Q: What does r²SCAN give for Ba3AgAuO5 (barium silver gold oxide) (space group C2/c)?
A: The formation energy from the elements is -1.91 eV per atom.

Q: What does r2SCAN+U+V (U and V by linear response) give for Ag3NiF6 (silver nickel fluoride) (space group P2_1/c) (element: Ni)?
A: The highest r2SCAN+U+V on-site magnetic moment is 1.77 μ_B.